orthorhombic BaY2O4 [Cmcm, No. 63]; HSE12s; lowest Γ-point phonon frequency excluding acoustic modes (imaginary reported as negative): 59.11 cm⁻¹